| formula | symmetry | theory | result |
|---|---|---|---|
| trigonal BaSb2O6 | P-31m | PBEsol | unit cell volume 143.0 Å³; number of formula units Z 1; volume per atom 15.89 Å³ |
| orthorhombic ordered InP0.25As0.75 | Amm2 | PET-OMAD-S (machine-learned potential) | unit cell volume 440.4 Å³; number of atoms in the cell 16 |
| tetragonal CsBaNp2O7 | P4/mmm | r2SCAN | unit cell volume 203.7 Å³; number of formula units Z 1; volume per atom 18.52 Å³ |
| Ba2ScSbO6 | Fm-3m | HSE06 | unit cell volume (40 atoms) 553.3 Å³; volume per atom 13.83 Å³ |
| orthorhombic Mg2SiO4 | Cmc21 | PBEsol | unit cell volume 244.3 Å³; number of atoms in the cell 28 |
| Ag3ScGeO5 | P2/c | r2SCAN | unit cell volume 524.8 Å³; number of atoms in the cell 40 |
| tetragonal SrWO4 | I41/amd | PBEsol | unit cell volume 400.6 Å³; number of formula units Z 4; volume per atom 16.69 Å³ |
| trigonal Ba2VOsO6 | P-3m1 | PBE+U | unit cell volume (30 atoms) 411.6 Å³ |